First-principles data

tetragonal Ba2Ca3Bi2O2 (P-4m2, tetragonal) | DFT (r2SCAN) | cell volume V (Z = 1) 258.4 Å³
tetragonal PbCu2S2 (I4/mmm, tetragonal) | PET-OMat-S (machine-learned potential) | volume of the unit cell 181.3 Å³ | number of formula units Z 2